DFT results

Zn2CdMgSe2S2 in C2; MACE-MPA-0+D3(BJ) (machine-learned potential); cell volume 371.2 Å³; number of formula units Z 2
Be2HgZnS4 in Cm; MACE-MPA-0 (machine-learned potential); cell volume 299.4 Å³; number of formula units Z 2
BiPbK in P63mc; PET-OMAD-S (machine-learned potential); cell volume (6 atoms) 233.5 Å³; volume per atom 38.92 Å³
Zn4PbSe5 in I-4m2; HSE06; cell volume (Z = 2) 517.2 Å³; volume per atom 25.86 Å³
TiLaO3Cl in C2/m; r²SCANh; cell volume (24 atoms) 395.3 Å³; volume per atom 16.47 Å³
CaBiO2Cl in Cmcm; r²SCAN+rVV10; cell volume 363.8 Å³; number of formula units Z 4; volume per atom 18.19 Å³
Al2STe2 in Imm2; r2SCAN; cell volume (10 atoms) 296.1 Å³
Y5SiSe5 in C2/m; PBEsol; cell volume 554.9 Å³; number of formula units Z 2
GeCSi14 in Pm; PBE; cell volume (16 atoms) 307.1 Å³
Co3La2 in Cmce; PBEsol; cell volume 361.7 Å³; number of formula units Z 4; volume per atom 18.09 Å³
Tl4RbF5 in I4/m; HSEsol; cell volume 427.8 Å³; number of formula units Z 2
Pd2LaMg2 in I4/mmm; HSE03; cell volume (10 atoms) 216.8 Å³; volume per atom 21.68 Å³
Ba2PH in P4/nmm; HSE06; cell volume (Z = 2) 219.2 Å³; volume per atom 27.40 Å³
Th2PoTe in P4/mmm; r2SCAN; cell volume (4 atoms) 119.4 Å³
Cu2BeF4 in I-42m; r2SCAN; cell volume (Z = 2) 155.5 Å³
Nb2Ni3Pd3 in P21/m; r2SCAN; cell volume (16 atoms) 220.3 Å³